DFT results

crystal  space group  case  functional  remark  result
Ra₂CuCl₆  P2₁/c  -  r2SCAN+rVV10  -  electron effective mass at 11° from the c axis 25 m₀; me*[010] 32 m₀
Mn₂Pt₅Zn  Pbam  -  SOGGA  doubtful: it includes the strain energy of another functional's geometry  formation energy per atom -0.37 eV per atom
scandium oxysulfide (Sc₂O₂S)  P3̄m1  hole carriers  r2SCAN+SOC  -  Seebeck coefficient at 900 K and a carrier concentration of 1e+18 cm⁻³ 722 μV K⁻¹; Seebeck coefficient at 900 K and a carrier concentration of 1e+19 cm⁻³ 524 μV K⁻¹; Seebeck coefficient at 900 K and a carrier concentration of 1e+20 cm⁻³ 326 μV K⁻¹; Seebeck coefficient at 900 K and a carrier concentration of 1e+21 cm⁻³ 134 μV K⁻¹
Na₄NpTa₃N₈  R3̄m  -  r²SCAN  -  calculated band gap Eg of the nonmetallic spin channel 1.92 eV
LaNi₂GaGe  P4/nmm  -  r²SCAN  -  worst-axis ρ0λ 19.1 ×10⁻¹⁶ Ω m²
ordered Si₀.₅Ge₀.₅  R3  under 2.5 GPa  GAM  -  D(E) averaged from about 0.2 eV below to about 0.2 eV above EF 0.081 states/eV per atom
BaHgO₂  R3̄m  -  r2SCAN+SOC  -  valence-band spin-splitting energy 0.00 meV; linear-in-k valence-band spin-splitting parameter 0.00 eV Å; SOC-induced conduction-band spin splitting 0.00 meV; spin-splitting strength α in the conduction band 0.00 eV Å
Ca₃P₆O₆N₈  P3̄  n-type carriers  r2SCAN+SOC  -  Seebeck coefficient at 300 K and a carrier concentration of 1e+18 cm⁻³ -486 μV K⁻¹; Seebeck coefficient at 300 K and a carrier concentration of 1e+19 cm⁻³ -292 μV K⁻¹; Seebeck coefficient at 300 K and a carrier concentration of 1e+20 cm⁻³ -128 μV K⁻¹; Seebeck coefficient at 300 K and a carrier concentration of 1e+21 cm⁻³ -69 μV K⁻¹
Li₄InAsO₆  C2  As_In, at the chemical potential limit most favorable to the defect  r2SCAN with HSE06 band edges  further charges may be stable  formation energy for EF in the middle of the band gap 1.37 eV
Sr₄CuMn₂O₉  P1  -  r2SCAN+U  -  Bader partial charge averaged over Sr sites 1.61 e; Bader partial charge averaged over Cu sites 1.06 e; Bader partial charge averaged over Mn sites 1.94 e; Bader partial charge averaged over O sites -1.27 e
Pt₂FeAl  Pmmn  -  r²SCAN  -  density of states at the Fermi level 0.40 per eV per atom
In3GaP4  P-43m  -  r2SCAN+rVV10  -  cell volume per atom 24.1 Å³/atom
Ba₂Bi₂LiAgS₂Se₄  Amm2  -  v2-sregTM  -  calculated energy gap 1.59 eV
non-crystalline germanium-arsenic-selenium (32.5 at.% Ge, 10 at.% As and 57.5 at.% Se)  -  -  r2SCAN+rVV10  a learned potential made the glass  cv (harmonic, 500 K) 0.319 J/g·K; cv (harmonic, 600 K) 0.321 J/g·K
Lu₁.₅Sc₀.₅O₃  Ia3̄  substitutionally disordered alloy  HSE  -  calculated band gap including spin-orbit coupling 5.39 eV
P4/mmm CoPt(001) on I41/amd TiO2(112)  -  -  r2SCAN+rVV10  -  d_min (film–substrate) 1.91 Å; interface dipole -1.12 eV